Computed values

orthorhombic MgAl$_3$SiP$_5$ in C222, orthorhombic; r2SCAN+rVV10; conventional cell volume (Z = 4) 821.2 Å³
MoWO4 in P4/mmm; r2SCAN; cell volume (6 atoms) 59.95 Å³
monoclinic CdCu$_3$O$_4$ in Pm, monoclinic; PBE; cell volume 99.61 Å³; number of atoms in the cell 8; volume per atom 12.45 Å³
triclinic Si$_2$Sb$_2$TeSe$_5$ in P1, triclinic; rVV10; unit cell volume (10 atoms) 282.9 Å³; volume per atom 28.29 Å³
tetragonal CuCd$_2$GaS$_4$ in I$\bar{4}$2m, tetragonal; HSE06; unit-cell volume 353.6 Å³; number of atoms in the cell 16; volume per atom 22.10 Å³
trigonal Ti$_3$TaIn$_2$C$_2$ in P3m1, trigonal; LDA; unit cell volume (Z = 1) 114.9 Å³
Ti4Ni2O in Fd-3m; optB86b-vdW; volume of the unit cell 1420 Å³; number of formula units Z 16; volume per atom 12.68 Å³
rhombohedral CdAl$_4$Sb$_4$S in R3m, rhombohedral; PBEsol; unit-cell volume (hexagonal axes, Z = 3) 853.3 Å³
InGa2PSb2 in P3m1; PBEsol; volume of the unit cell (Z = 1) 164.8 Å³; volume per atom 27.47 Å³
orthorhombic cesium niobate in Amm2, orthorhombic; MACE-MPA-0 (machine-learned potential); volume of the unit cell (Z = 2) 201.8 Å³
tetragonal TaZr$_4$W$_5$ in P4/mmm, tetragonal; PET-MAD-S 1.6 (machine-learned potential); unit cell volume (10 atoms) 183.4 Å³
rhombohedral Sr$_2$O(CN$_2$) in R$\bar{3}$m, rhombohedral; r2SCAN; cell volume V (hexagonal axes) 303.8 Å³; number of formula units Z 3; volume per atom 16.88 Å³
rhombohedral yttrium orthoaluminate in R$\bar{3}$c, rhombohedral; SevenNet-l3i5+D3(BJ) (machine-learned potential); unit cell volume (hexagonal axes) 305.9 Å³; number of formula units Z 6; volume per atom 10.20 Å³
monoclinic InAsS$_4$ in P2/m, monoclinic; PBE+D3(BJ); unit cell volume (Z = 1) 122.7 Å³
rhombohedral MoSeTe in R3m, rhombohedral; PET-OMat-S+D3(BJ) (machine-learned potential); unit-cell volume (hexagonal axes) 196.4 Å³; number of formula units Z 3
Ti3Nb3GeSi2 in P-62m; PET-MAD-S 1.6 (machine-learned potential); unit cell volume 144.6 Å³; number of atoms in the cell 9; volume per atom 16.07 Å³
orthorhombic SiNCl in Pca2$_1$, orthorhombic; r2SCAN; unit-cell volume 217.0 Å³; number of formula units Z 4
monoclinic Sc$_2$LaBiO$_6$ in Cc, monoclinic; PBEsol; cell volume (Z = 4) 536.1 Å³; volume per atom 13.40 Å³
rhombohedral MnCo$_2$Al$_4$ in R$\bar{3}$m, rhombohedral; PBEsol; unit cell volume (hexagonal axes, Z = 3) 274.1 Å³
hexagonal YVN$_2$ in P6$_3$/mmc, hexagonal; PET-OMat-S (machine-learned potential); unit-cell volume 88.96 Å³; number of formula units Z 2
delta-tungsten mononitride in P$\bar{6}$m2, hexagonal; PET-OMAD-S (machine-learned potential); unit-cell volume (Z = 1) 20.21 Å³
tetragonal YAl$_4$N$_5$ in I4/m, tetragonal; SevenNet-0 (machine-learned potential); volume of the conventional unit cell 198.9 Å³; number of formula units Z 2; volume per atom 9.947 Å³
orthorhombic Cd$_4$SnS$_3$Se$_2$ in Imm2, orthorhombic; HISS; volume of the conventional unit cell (Z = 2) 439.2 Å³
HfV5CN5 in P3m1; PBE; volume of the conventional unit cell (Z = 1) 113.6 Å³
rhombohedral Ir$_4$Sb$_4$Se$_3$S in R3, rhombohedral; PBEsol; conventional cell volume (hexagonal axes) 696.4 Å³; number of atoms in the cell 36; volume per atom 19.34 Å³
CuIr3 in Cmmm; HSE06; unit cell volume (8 atoms) 109.0 Å³
orthorhombic CoAu$_4$Cu$_3$ in Pmmm, orthorhombic; PBEsol; conventional cell volume 113.2 Å³; number of atoms in the cell 8
orthorhombic Sr$_2$IrCuN$_2$ in Pmmm, orthorhombic; optB88-vdW; volume of the conventional unit cell 109.5 Å³; number of atoms in the cell 6; volume per atom 18.25 Å³
rhombohedral Mg$_2$CdZn$_2$O$_5$ in R3m, rhombohedral; MACE-MPA-0 (machine-learned potential); cell volume V (hexagonal axes) 394.4 Å³; number of formula units Z 3
trigonal InBP$_2$ in P3m1, trigonal; PBEsol; volume of the unit cell (Z = 1) 70.83 Å³
rhombohedral ordered CoGe$_{0.5}$Si$_{1.5}$ in R$\bar{3}$m, rhombohedral; r2SCAN; volume of the unit cell (hexagonal axes) 467.6 Å³; number of atoms in the cell 36
tetragonal Tc$_3$P in I$\bar{4}$2m, tetragonal; r2SCAN; conventional cell volume 433.6 Å³; number of atoms in the cell 32